Calculations on Ba3Nb2O2(PO4)4 in P-1 with r2SCAN yield a vibrational entropy (50 K) of 62 J/(mol K), a vibrational entropy (100 K) of 178 J/(mol K), a vibrational entropy (200 K) of 383 J/(mol K), a vibrational entropy (298 K) of 551 J/(mol K), a vibrational entropy (600 K) of 921 J/(mol K) and a vibrational entropy (1000 K) of 1237 J/(mol K).

Calculations on LuHBr in R-3m with r²SCAN+rVV10 yield an energy above hull of 0.0 meV/atom, a cohesive energy of 4.16 eV/atom, a states at Fermi level of 0.12 per eV per atom, an unenhanced Sommerfeld coefficient of 0.87 mJ/(mol K²) and a density of 7.64 g/cm³.

Calculations on Ir2Fe in Fmmm with PBEsol+DMFT yield an electronic heat capacity coefficient γ of 17.511 mJ/(mol K²).

Calculations on CuPd2Mo in P4/mmm with r2SCAN yield an energy above hull of 23 meV/atom, a cohesive energy of 4.50 eV/atom, a states at Fermi level of 0.52 per eV per atom, an unenhanced Sommerfeld coefficient of 4.92 mJ/(mol K²) and a density of 10.97 g/cm³.

Calculations on GaMnLa2O6 in P21/c with r²SCAN+U yield a vibrational entropy (50 K) of 14 J/(mol K), a vibrational entropy (100 K) of 55 J/(mol K), a vibrational entropy (200 K) of 143 J/(mol K), a vibrational entropy (298 K) of 217 J/(mol K), a vibrational entropy (600 K) of 372 J/(mol K) and a vibrational entropy (1000 K) of 495 J/(mol K).

With PBEsol+DMFT, we obtain for ordered Ta0.5Nb0.5P2 in P1 an electronic heat capacity coefficient γ of 0.276 mJ/(mol K²).

With r2SCAN, we obtain for Sn3AlTi12 in Pmmm an energy above hull of 24 meV/atom, a cohesive energy of 4.66 eV/atom, a states at Fermi level of 0.78 per eV per atom, an unenhanced Sommerfeld coefficient of 29.6 mJ/(mol K²), a density of 5.54 g/cm³ and a formation energy with spin-orbit coupling of -0.308 eV/atom.

Calculations on Ca2Ir3GaGe4 in P-4m2 with r2SCAN yield an energy above hull of 110 meV/atom, a cohesive energy of 4.94 eV/atom, a states at Fermi level of 0.52 per eV per atom, an unenhanced Sommerfeld coefficient of 12.2 mJ/(mol K²), a density of 9.22 g/cm³ and a formation energy with spin-orbit coupling of -0.545 eV/atom.

Calculations on Ag2Y2La in Cmcm with r2SCAN yield an energy above hull of 53 meV/atom, a cohesive energy of 3.79 eV/atom, a states at Fermi level of 0.86 per eV per atom, an unenhanced Sommerfeld coefficient of 10.15 mJ/(mol K²) and a density of 6.52 g/cm³.

With r2SCAN, we obtain for Ga2InMgBa in I-4m2 an energy above hull of 0.0 meV/atom, a cohesive energy of 2.86 eV/atom, a states at Fermi level of 0.33 per eV per atom, an unenhanced Sommerfeld coefficient of 3.90 mJ/(mol K²) and a density of 5.44 g/cm³.

Calculations on AuAgSbTe3 in P21/m with r²SCAN+rVV10 yield an energy above hull of 45 meV/atom, a cohesive energy of 2.94 eV/atom, a states at Fermi level of 0.38 per eV per atom, an unenhanced Sommerfeld coefficient of 5.46 mJ/(mol K²), a density of 8.15 g/cm³ and a formation energy with spin-orbit coupling of -0.053 eV/atom.

Calculations on CuRh2Ti in P4/mmm with r2SCAN yield an energy above hull of 10 meV/atom, a cohesive energy of 5.44 eV/atom, a states at Fermi level of 0.96 per eV per atom, an unenhanced Sommerfeld coefficient of 9.04 mJ/(mol K²) and a density of 9.80 g/cm³.

With r2SCAN, we obtain for BaZnOS in Cmcm an isochoric heat capacity (50 K) of 26.8 J/(mol K), an isochoric heat capacity (100 K) of 56.8 J/(mol K), an isochoric heat capacity (200 K) of 81.6 J/(mol K), an isochoric heat capacity (298 K) of 90.0 J/(mol K), an isochoric heat capacity (600 K) of 97.2 J/(mol K) and an isochoric heat capacity (1000 K) of 98.8 J/(mol K).

With r2SCAN, we obtain for Ba2C4O4N4 in P-1 an isochoric heat capacity (50 K) of 56 J/(mol K), an isochoric heat capacity (100 K) of 113 J/(mol K), an isochoric heat capacity (200 K) of 169 J/(mol K), an isochoric heat capacity (298 K) of 207 J/(mol K), an isochoric heat capacity (600 K) of 279 J/(mol K) and an isochoric heat capacity (1000 K) of 316 J/(mol K).

Calculations on SnGa4Co6Ge3 in C2 with PBEsol+DMFT yield an electronic heat capacity coefficient γ of 26.36 mJ/(mol K²).

Calculations on Rb5O in P4/mbm with r²SCAN+rVV10, harmonic, at constant volume yield a harmonic heat capacity at 298 K by r2SCAN of 147.0 J/(mol K).

With PBEsol, we obtain for In3NPAs in Imm2 a lowest optical phonon at the zone centre (negative if imaginary) of 46.28 cm⁻¹, a mean linear thermal expansion coefficient at 300 K of 4.145 10⁻⁶/K, a mean Grüneisen parameter at 300 K of 0.573, a heat capacity at constant pressure at 300 K of 135.18 J/(mol K) and an entropy at 298.15 K of 196.98 J/(mol K).

With r2SCAN, we obtain for Y4Rh2In5 in P2/m an energy above hull of 65 meV/atom, a cohesive energy of 4.28 eV/atom, a states at Fermi level of 0.54 per eV per atom, an unenhanced Sommerfeld coefficient of 14.1 mJ/(mol K²) and a density of 7.12 g/cm³.

Calculations on Mg3Co7B2 in R-3m with r2SCAN yield an energy above hull of 37 meV/atom, a cohesive energy of 4.29 eV/atom, a states at Fermi level of 0.36 per eV per atom, an unenhanced Sommerfeld coefficient of 10.1 mJ/(mol K²) and a density of 5.89 g/cm³.

With r2SCAN, we obtain for Hf2CrS4 in C2/m an energy above hull of 27 meV/atom, a cohesive energy of 5.52 eV/atom, a states at Fermi level of 0.30 per eV per atom, an unenhanced Sommerfeld coefficient of 4.97 mJ/(mol K²), a density of 6.69 g/cm³ and a formation energy with spin-orbit coupling of -1.516 eV/atom.

Calculations on Sc3Au4Zn in P4/mmm with r2SCAN yield an energy above hull of 67 meV/atom, a cohesive energy of 4.13 eV/atom, a states at Fermi level of 0.46 per eV per atom, an unenhanced Sommerfeld coefficient of 8.72 mJ/(mol K²), a density of 11.13 g/cm³ and a formation energy with spin-orbit coupling of -0.750 eV/atom.

Calculations on Ti3C2Sb in P63/mmc with r2SCAN yield an energy above hull of 0.0 meV/atom, a cohesive energy of 6.16 eV/atom, a states at Fermi level of 0.40 per eV per atom, an unenhanced Sommerfeld coefficient of 5.64 mJ/(mol K²), a density of 6.04 g/cm³ and a formation energy with spin-orbit coupling of -0.852 eV/atom.

Calculations on Ni5Hf in F-43m with r²SCAN, quasi-harmonic to first order, at constant pressure, with the electrons' part, if any yield a heat capacity at constant pressure at 300 K by r2SCAN of 144.6 J/(mol K).

Calculations on SnPtRhSc in I-4m2 with PBEsol+DMFT yield an electronic heat capacity coefficient γ of 2.852 mJ/(mol K²).